First-principles data

- Pa-Pd-Sn compound PaPd2Sn [Fm-3m]: r2SCAN meta-GGA largest atomic moment 0.60 μB, magnetisation 0.11 T, size of the spin polarisation at Fermi level 12 %, lead of parallel spins over the best other order 16 meV per magnetic atom